DFT results

C14H13Cl2NO2S [P-1]
functional: r²SCAN+rVV10
unit-cell volume (Z = 2): 687.1 Å³

Li4 S6 Si1 Sn1 [P1]
functional: DFT-PBEsol
unit-cell volume (12 atoms): 245.2 Å³

FeCoPt [Imm2]
functional: DFT (r2SCAN)
unit-cell volume (6 atoms): 77.88 Å³

K2RhInH6 [Fm-3m]
functional: DFT (r2SCAN)
unit-cell volume (40 atoms): 530.0 Å³

KLuW (KLuW2O8) [C2/c]
functional: DFT-PBE
unit-cell volume: 641.8 Å³
number of atoms in the cell: 48

PbSi2C2 [R3m]
functional: rev-vdW-DF2
unit-cell volume (hexagonal axes, Z = 6): 459.8 Å³

Al2 Cu1 Ni1 [R3m]
functional: optB86b-vdW
unit-cell volume (hexagonal axes): 155.5 Å³
number of atoms in the cell: 12
volume per atom: 12.96 Å³

CuO [Cmce]
functional: r²SCAN+rVV10
unit-cell volume (16 atoms): 158.7 Å³

Al2 Ga1 In3 N6 [P3m1]
functional: PET-OMat-S (machine-learned potential)
unit-cell volume (Z = 1): 161.7 Å³

Ag1 S1 Te1 Y1 [Cmm2]
functional: DFT (LDA)
unit-cell volume: 376.4 Å³
number of formula units Z: 4

B2 N1 P1 [P3m1]
functional: DFT-PBEsol
unit-cell volume: 34.75 Å³
number of formula units Z: 1

Au1 Nb1 Pd2 [Pmmn]
functional: DFT (r2SCAN)
unit-cell volume: 127.4 Å³
number of formula units Z: 2
volume per atom: 15.92 Å³